DFT results

Compound & Space group & System & Theory & Remark & Result \\
\hline
C10H4O4Pb & P-1 & - & r2SCAN+rVV10 & - & H–C nearest-neighbor distance 1.07 angstrom; nearest-neighbour C–C distance 1.21 angstrom; C–O nearest-neighbor distance 1.25 angstrom; Pb–O nearest-neighbor distance 2.37 angstrom \\
PbTb5Te5 & C2/m & - & r2SCAN with the coupling to phonons & - & γ (r2SCAN) 6.81 mJ/(mol K²) \\
Hf3Cu4Sn4 & I-42m & - & r2SCAN & - & average atomic basin volume of hafnium from Bader analysis 15.6 Å3; average atomic basin volume of copper from Bader analysis 18.3 Å3; average atomic basin volume of tin from Bader analysis 27.1 Å3 \\
La2CoInGa & P4/mmm & - & r2SCAN & - & ρλ figure of merit along the worst transport axis 31.7 ×10⁻¹⁶ Ω m² \\
crystalline Ru3Cd on an a-ZrO2 substrate & - & - & r2SCAN with HSE06 band edges & a learned potential made the glass; doubtful & Schottky barrier Φ_p 3.396 eV \\
sodium ferrate(V) (Na3FeO4) & P2/c & - & r2SCAN+U & - & mean Bader effective charge Q_B of Na 0.86 e; mean Bader effective charge Q_B of Fe 1.96 e; mean Bader effective charge Q_B of O -1.14 e \\
Na3Bi2NpS6 & C2/m & - & r2SCAN & - & Np–S nearest-neighbor distance 2.83 angstrom; Bi–S nearest-neighbor distance 2.84 angstrom; Na–S nearest-neighbor distance 2.91 angstrom \\
a-Ti–O (33.3 at.% Ti and 66.7 at.% O) & - & Re replacing Ti, avg. over sites & HSE06 & this method failed its lab check; a learned potential made the glass; the carrier often lies away from the defect & (0/-1) level relative to the valence band maximum 3.62 eV; (0/-1) level's depth below the conduction band minimum 0.62 eV \\
PdPt7 & Fm-3m & - & r2SCAN & - & K_0 254 GPa \\
Bi2Sn5S8 & P-3m1 & - & r2SCAN+SOC & The undoped crystal's own electrons and holes change the coefficient by 10 μV/K or more up to 10²⁰ per cm³ at 300 K, up to 10²⁰ at 600 K and up to 10²⁰ at 900 K, and the second set's often at heavier doping and lower temperature too. Those values hang on the overlap, and on giving electrons and holes the same relaxation time. r2SCAN can close a real gap. HSE06 gives these bands no gap & σ/τ (undoped, 300 K) 12 ×10¹⁸ per Ω m s; σ/τ (undoped, 600 K) 13 ×10¹⁸ per Ω m s; σ/τ (undoped, 900 K) 14 ×10¹⁸ per Ω m s \\
Ba5Ir6O18 & Im-3 & - & r2SCAN & - & chroma √(a*² + b*²) 13; color coordinate L* 48; a* (redness/greenness) 13; b* -1; smallest principal plasma frequency ħω_p 0.54 eV; E_p,mid/E_p,max of the three principal plasma energies 0.70 \\
Ta6CN2 & P-31m & - & r2SCAN & - & average interband ε₂ between 800 and 2500 nm 25 \\
Lu2SbTe & P4/mmm & - & LDA & without LO-TO splitting & maximum zone-center phonon frequency (no LO-TO splitting) 166 cm-1 \\
Mg2MnIn3S8 & C2/m & - & r2SCAN & - & net magnetization 0.15 T; degree of spin polarisation at the Fermi energy 100 % \\
Fe3VSe4 & P-4 & - & r2SCAN & - & atomic volume 21.9 Å^3/atom \\
CdSi0.125Ge0.875As2 & I-42d & randomly substituted solid solution & HSE06 & - & calculated E_gap 0.63 eV \\